Within HSE06+D3, zinc-blende Ge0.5Si0.5 in F-43m is found to have an E_form of 0.02 eV atom⁻¹.
La3Mg3In8 in Immm was studied in r2SCAN, where its ρ (I ∥ a) at 300 K equals 45 uOhm cm, its 300 K resistivity in the b direction equals 37 uOhm cm and its resistivity parallel to c at 300 K equals 68 uOhm cm.
Within SOGGA, chalcopyrite AgGaSe2 is found to have a bulk modulus B of 63 GPa. Measurements on it find a bulk modulus of 65 GPa (chalcopyrite).
Within r2SCAN+rVV10, Cu2SiTe3 in Fdd2 is found to have an energy above the convex hull of 24 meV atom⁻¹, a cohesion energy of 3.52 eV atom⁻¹, a D_calc of 5.82 g/cm^3 and an E_form (SOC) of -0.079 eV atom⁻¹. As measured, Cu2SiTe3 (cubic or tetragonal) has a density of 5.69 g/cm³ (X-ray density, X-ray diffraction).
Ba2Ti6O11N2 in Cm was studied in r2SCAN shifted to the HSE06 gap, where its refractive index at 19° from [001] at a wavelength of 589 nm equals 2.31, its refractive index n_b at 589 nm equals 2.36 and its n (λ = 589 nm, E at 27° to a) equals 2.52.
Cu2SiO3 in Imm2 was studied in r2SCAN, where its refractive index for light polarized along the a axis equals 2.198, its n_b equals 2.041 and its n_c equals 2.219.
TiN in R3m was studied in r2SCAN, where its bulk modulus B equals 289 GPa. When TiN (Fm-3m) is measured, the bulk modulus is 292 GPa.
Ca3Ga2Si4 in C2/m was studied in r2SCAN, where its orbital-resolved DOS at E_F for Ca 3d (eV⁻¹ per Ca atom) equals 0.42, its orbital-resolved DOS at E_F for Ga 4s (eV⁻¹ per Ga atom) equals 0.041, its orbital-resolved DOS at E_F for Ga 4p (eV⁻¹ per Ga atom) equals 0.25 and its orbital-resolved DOS at E_F for Si 3p (eV⁻¹ per Si atom) equals 0.17.
Rb4Y3NpS8 in R-3m was studied in r2SCAN+rVV10, where its magnetic polarization J equals 0.11 T.
Ag3PO4 in Pmn2_1 was studied in r2SCAN with spin–orbit coupling (remark: The undoped crystal's own electrons and holes change the coefficient by 10 μV/K or more up to 10¹⁹ per cm³ at 600 K and up to 10²⁰ at 900 K, and the second set's often at heavier doping and lower temperature too. Those values, of which some even have their sign reversed, hang on the gap, and on giving electrons and holes the same relaxation time. r2SCAN usually makes a gap too narrow. HSE06 gives these bands a gap of 1.85 eV), where its intrinsic Seebeck coefficient along the a axis at 600 K equals -543 μV K⁻¹, its intrinsic Seebeck coefficient along the a axis at 900 K equals -371 μV K⁻¹, its intrinsic Seebeck coefficient along the b axis at 600 K equals -350 μV K⁻¹, its intrinsic Seebeck coefficient along the b axis at 900 K equals -255 μV K⁻¹, its S_c (undoped, 600 K) equals -544 μV K⁻¹ and its S_c (undoped, 900 K) equals -371 μV K⁻¹.
Ba5SiAt4 in I4/m was studied in r2SCAN+rVV10, where its real permittivity ε′ at 633 nm equals 1.4 and its optical dielectric constant (imaginary part, 633 nm) equals 4.6.
ScNi3Si2 in C2/m was studied in r2SCAN, where its atomic volume equals 13.0 Å³ per atom.
Ag10PtAu in Fmmm (under biaxial strain of -1.5% in the (100) plane) was studied in EAM (force field), where its lowest zone-centre optic mode frequency (negative when imaginary) equals 48.12 cm-1.
Within r2SCAN, Ca2Ag4Al3 in Cmce is found to have an unscreened intraband plasma energy of 4.21 eV, a minimum Drude plasma frequency over polarization directions of 3.72 eV, a lowest-energy plasmon of 11.28 eV, a plasmonic figure of merit −ε′/ε″ at 633 nm of 1.1, a solar energy absorption of an opaque layer of 25 % and a luminous transmittance of a 10 nm thick film of 31 %.
In5As3S3 in Pmm2 was studied in r2SCAN+rVV10, where its vibrational contribution to the free energy at 50 K equals 29 meV atom⁻¹, its vibrational contribution to the free energy at 100 K equals 24 meV atom⁻¹, its vibrational contribution to the free energy at 200 K equals 1 meV atom⁻¹, its vibrational contribution to the free energy at 298 K equals -33 meV atom⁻¹, its vibrational contribution to the free energy at 600 K equals -178 meV atom⁻¹ and its vibrational contribution to the free energy at 1000 K equals -430 meV atom⁻¹.
Mo2P4O15 in P2_1 was studied in r2SCAN+U, where its spontaneous polarization equals 0.0 μC cm⁻² and its switching energy barrier ΔE (upper limit) equals 1.2 meV atom⁻¹.
Within r2SCAN, WRhIr in P2_1/m is found to have an elastic stiffness constant C44 of 178 GPa, an elastic stiffness constant C55 of 176 GPa, an elastic stiffness constant C66 of 151 GPa, an elastic stiffness constant C15 of -13.4 GPa, an elastic stiffness constant C25 of 9.2 GPa and an elastic stiffness constant C35 of -3.3 GPa.
Sc6IrAg5 in Immm was studied in r2SCAN, where its unscreened intraband plasma energy equals 4.20 eV, its minimum Drude plasma frequency over polarization directions equals 3.53 eV, its lowest-energy plasmon equals 11.43 eV, its plasmonic figure of merit −ε′/ε″ at 633 nm equals 0.35, its solar energy absorption of an opaque layer equals 42 % and its luminous transmittance of a 10 nm thick film equals 49 %.
Within r2SCAN, MgHfRh2 in P4/mmm is found to have a L* (CIELAB colour) of 77, a CIE a* of 2, a CIELAB yellow-blue coordinate b* of 2 and a colour coordinate C* (CIELAB) of 2.
Within r2SCAN, ZnTeO4 in C2/c is found to have an electron occupation of the 2p subshell per oxygen atom of 5.1 and a mean energy of the filled oxygen 2p states measured from the valence band edge of -2.53 eV.
Within r2SCAN with spin–orbit coupling, electrons in YAlTiO5 in Pbam is found to have a Seebeck coefficient at 600 K and a carrier concentration of 1e+18 cm⁻³ of -673 μV K⁻¹, a Seebeck coefficient at 600 K and a carrier concentration of 1e+19 cm⁻³ of -475 μV K⁻¹, a Seebeck coefficient at 600 K and a carrier concentration of 1e+20 cm⁻³ of -280 μV K⁻¹ and a Seebeck coefficient at 600 K and a carrier concentration of 1e+21 cm⁻³ of -107 μV K⁻¹.
Ti2Cd in I4/mmm (using the Ti2Zn cell parameters) was studied in r2SCAN, where its lowest zone-centre optic mode frequency (negative when imaginary) equals 190.8 cm-1.
Within r2SCAN+U, Mn2Am3Sb3O14 in R-3m is found to have an energy above the convex hull of 0.0 meV atom⁻¹, a D_calc of 8.34 g/cm^3 and an E_form (SOC) of -2.433 eV atom⁻¹.
Within r2SCAN, Ho4PtTl in F-43m is found to have a bulk modulus B of 69 GPa.
I4/mmm Sm2O2Te(103) on Pm-3m BaSnO3(110) was studied in r2SCAN+rVV10 with HSE06 band edges (remark: 4f levels left out), where its valence band offset (Sm2O2Te relative to BaSnO3) equals 2.31 eV and its conduction band offset (Sm2O2Te relative to BaSnO3) equals 1.75 eV.
Within r2SCAN+rVV10 shifted to the HSE06 gap, Fr2SeCl6 in Fm-3m is found to have an optical absorption edge at 10 μm⁻¹ (direct transitions only) of 3.61 eV, a linear absorption coefficient (direct transitions, 589 nm) of 0.00 per μm and an ideal solar conversion efficiency of a 0.5 micron thick PV cell without phonon-assisted absorption of 1.0 %.
Within a dielectric-dependent hybrid with spin–orbit coupling, β-Al1.25In0.25Ga0.5O3/β-In0.25Ga1.75O3 on β-In0.25Ga1.75O3(010) is found to have a conduction band offset (β-In0.25Ga1.75O3 relative to β-Al1.25In0.25Ga0.5O3) of -0.925 eV, a computed E_g(β-Al1.25In0.25Ga0.5O3) of 5.761 eV and a computed E_g(β-In0.25Ga1.75O3) of 4.747 eV.
Ni6RuGa in Fmmm was studied in r2SCAN, where its resistivity × MFP, worst axis equals 12.9 ×10⁻¹⁶ Ω m² and its charge-current spin polarization P_j equals 48 %.
Within r2SCAN+rVV10, Zn2Al2PN5 in Cmc2_1 is found to have a magnetization M of 0.00 μB/atom.
Sr3NF3 in Pm-3m was studied in HSE12, where its computed lowest direct band-gap energy E_dir equals 2.584 eV.
ordered Pb2AsS3I0.5Cl0.5 in Pmn2_1 was studied in r2SCAN+rVV10, where its mean Bader atomic volume of lead equals 24.7 Å^3, its mean Bader atomic volume of arsenic equals 19.2 Å^3, its mean Bader atomic volume of sulfur equals 26.0 Å^3, its mean Bader atomic volume of iodine equals 40.2 Å^3 and its mean Bader atomic volume of chlorine equals 30.5 Å^3.
Within r2SCAN+rVV10 with HSE06 band edges, the orthorhombic Bi2Al4O9(001)/cubic ZnS(110) heterointerface is found to have a valence band offset (Bi2Al4O9 relative to ZnS) of -0.923 eV and a conduction band offset (Bi2Al4O9 relative to ZnS) of -0.467 eV.